Sr₂ZnGa₃ (Fmmm, orthorhombic) | r2SCAN meta-GGA | principal EFG component Vzz at the Zn site: 7.20 ×10²¹ V/m² | quadrupole asymmetry parameter for zinc: 0.04 | magnitude of e²qQ/h at the Zn site: 21.2 MHz | highest NQR transition frequency for Zn: 6.37 MHz
Li₂MgC₂O₆ (R3̄m, rhombohedral) | evGW0@PBEsol | calculated electronic band gap: 7.15 eV
Fe₂VGe (Fm3̄m, cubic) | r2SCAN meta-GGA | total magnetic moment per atom: 0.00 μ_B/atom
UAuSb₂ (P4/nmm, tetragonal), +1% (001) biaxial strain | HSEsol (remark: doubtful: the result may have an error that comes from the set-up or the analysis) | maximum atom-resolved spin moment: 2.255 Bohr magnetons
MgHgC4N4S4 (I-4) | DFT (PBEsol) | lowest zone-center optical phonon frequency (negative if imaginary): 35.09 1/cm | relative permittivity εr (electronic contribution, averaged over directions): 3.286 | directionally averaged long-wavelength refractive index: 1.813 | signed birefringence (nε − nω): -0.143
Sr₂PdP₂ (C2/m, monoclinic) | r2SCAN meta-GGA | C44: 36.2 GPa | C55: 48.2 GPa | C66: 28.5 GPa | C15: -11.7 GPa | C25: 2.8 GPa | C35: -6.4 GPa
WSb₂O₆ (P1̄, triclinic), Hᵢ, optimal growth conditions for forming the defect | r2SCAN with HSE06 band edges | formation energy E_f of the defect with charge +1 for a Fermi level at the top of the valence band: -1.32 eV | formation energy E_f of the defect with charge 0 for a Fermi level at the top of the valence band: 1.11 eV
LaCo₂GeSi (I4mm, tetragonal) | r2SCAN meta-GGA | logarithmic derivative of the magnetic moment with respect to volume: 2.56 | inverse volume compressibility: 106 GPa
HgIn4P4S (R3m) | HSE06 hybrid DFT | total magnetic moment per atom: 0.00 μ_B/atom
Cu₂Cd₀.₉₁₇Mg₀.₀₈₃SiSe₄ (Pmn2₁, orthorhombic), statistically disordered mixed crystal | r2SCAN meta-GGA | cell volume per atom: 22.4 Å3/atom
(110) PtSnO₄ surface (P4̄2₁m, tetragonal) | r2SCAN meta-GGA | surface energy σ: 1.49 J/m²
PdSbO₄ (Pnc2, orthorhombic) | r2SCAN meta-GGA | ρλ along the worst axis: 183 ×10⁻¹⁶ Ω m²